According to EAM (force field), Ta4Ni3 (P6/mmm) has a unit cell volume (7 atoms) of 103.1 Å³.

According to DFT (PBE), AuPdSn2 (P-3m1) has a unit cell volume (Z = 1) of 89.98 Å³.